| compound | symmetry | case | functional | change of the cell's net moment with one S atom added [μB] |
|---|---|---|---|---|
| Zr7N8 | No. 2 | interstitial sulfur atom (S_i) | r²SCAN | 0.00 |